DFT results

We ran r²SCAN on Hf2Ti3Si4 in P21/c and found that its bare conduction-electron plasma energy Ep is 3.00 eV, its lowest of the three principal unscreened plasma energies is 2.66 eV, its lowest bulk plasmon energy is 18.63 eV, its αs (opaque sample) is 48 %, its VLT (10 nm film) is 25 % and its hyperbolic bandwidth is 0.00 eV.
We ran r2SCAN+U on Mg3VO4 in Pm-3m and found that its EFG Vzz (Mg) is -0.066 ×10²¹ V/m², its ηQ(Mg) is 0.00, its absolute value of eQV_zz/h at the magnesium nucleus is 0.317 MHz, its highest Mg NQR frequency is 0.095 MHz and its EFG Vzz (V) is 0.00 ×10²¹ V/m².
We ran r²SCAN on ScHf2Pt3 in Pmmn and found that its λ at the reflectance dip is 400 nm and its reflectance at the local minimum of the reflection spectrum is 26 %.
When AgTeO in P1 (-3% biaxial strain in the (001) plane) is calculated with r²SCAN, the lowest optical phonon frequency at Γ (imaginary shown as negative) is 25.36 cm-1, the relative permittivity εr (electronic contribution, averaged over directions) is 8.573 and the static refractive index n(0) averaged over directions is 2.928.
We ran r²SCAN on Hf4AuSiC2 in P-6m2 and found that its bare conduction-electron plasma energy Ep is 3.58 eV, its lowest of the three principal unscreened plasma energies is 2.28 eV, its lowest bulk plasmon energy is 16.44 eV, its αs (opaque sample) is 44 %, its VLT (10 nm film) is 27 % and its hyperbolic bandwidth is 0.00 eV.
We ran r²SCAN on MgCuAl2 in Cmcm and found that its shear modulus μ is 53 GPa and its tensile modulus is 132 GPa.
We ran r²SCAN on Ca3PtZn8 in R-3m and found that its shortest Zn–Zn bond length is 2.61 Å, its minimum Pt–Zn interatomic distance is 2.68 Å and its minimum Ca–Zn interatomic distance is 3.11 Å.
When iron incorporated on the platinum sublattice in Y2Pt2Sn in P4/mbm (1 in 12) is calculated with BEEF-vdW, the average DOS within approximately ±0.4 eV of the Fermi level is 0.569 states/eV per atom, the spin polarization P close to the Fermi level is -12.07 %, the total magnetization of the cell is 1.888 Bohr magnetons and the highest spin moment of any atom is 2.142 Bohr magnetons.
When Zn5Al4 in I4/mmm is calculated with r²SCAN, the E_form is 0.04 eV atom⁻¹.
We ran r²SCAN on the (3-2-12) surface of Sr6YRh(BO3)6 in R-3 (ending in O over O, O and O, from the bulk band edges) and found that its conduction band minimum below the vacuum level is 2.53 eV.
When NiTi2Ge2 in C2/m is calculated with GGA-PBEsol, the average DOS within approximately ±0.2 eV of the Fermi level is 0.669 states/eV per atom.
We ran r²SCAN on β-Rb2CO3 and found that its hull distance is 0.0 meV per atom, its cohesion energy is 4.82 eV atom⁻¹ and its ρ is 3.45 g/cc. Measurements on Rb2CO3 (P21/c) find a density of 3.47 g/cm³.